First-principles data

CaSF (space group Cmce) was studied in r2SCAN meta-GGA, where its shear modulus equals 36.5 GPa, its modulus of elasticity in tension equals 93.4 GPa, its Poisson's ratio (μ) equals 0.28, its crystal density equals 2.93 g/cm^3, its incompressibility K equals 70.2 GPa and its elastic anisotropy (universal index) equals 0.54.

Within r2SCAN meta-GGA, YZr$_{2}$ (space group Cmcm) is found to have an E$_{form}$ of 0.1 eV atom⁻¹.

Holes in β-Ga2Se3 (space group Cc) was studied in HSE06 with spin–orbit coupling, where its Seebeck coefficient S at T = 600 K and doping concentration 1e+18 cm⁻³ equals 607 μV K⁻¹, its Seebeck coefficient S at T = 600 K and doping concentration 1e+19 cm⁻³ equals 410 μV K⁻¹, its Seebeck coefficient S at T = 600 K and doping concentration 1e+20 cm⁻³ equals 226 μV K⁻¹ and its Seebeck coefficient S at T = 600 K and doping concentration 1e+21 cm⁻³ equals 90 μV K⁻¹.

Within r2SCAN+U, Mn1 O6 W1 Zn2 (space group P21/c) is found to have an average partial charge on zinc by Bader partitioning of 1.37 e, an average partial charge on manganese by Bader partitioning of 1.59 e, an average partial charge on tungsten by Bader partitioning of 3.20 e and an average partial charge on oxygen by Bader partitioning of -1.26 e.

Ag$_{2}$ZnI$_{4}$ (silver zinc iodide) (space group Fd$\bar{3}$m) was studied in r2SCAN+rVV10, where its shear modulus equals 9 GPa and its modulus of elasticity in tension equals 25 GPa.

Mg$_{2}$Ga$_{3}$CrS$_{8}$ (space group R$\bar{3}$m) was studied in r2SCAN meta-GGA, where its m$_{h}$* (ab plane) equals 1.0 m_0 and its m*$_{h}$,∥c equals 17 m_0.

Within r2SCAN+rVV10, ZnAl$_{2}$Se$_{4}$ (100) with a tetragonal MoO$_{2}$ (001) overlayer (remark: this method failed a lab check: work of separation) is found to have an ideal work of separation of 0.289 J m⁻².

Ti7Al (space group Fm-3m) was studied in r2SCAN meta-GGA, where its Ti 3d orbital occupancy per atom equals 2.9, its normalized first moment of the occupied Ti 3d projected density of states about E$_{F}$ equals -1.19 eV, its Al 3p orbital occupancy per atom equals 2.8 and its normalized first moment of the occupied Al 3p projected density of states about E$_{F}$ equals -2.38 eV.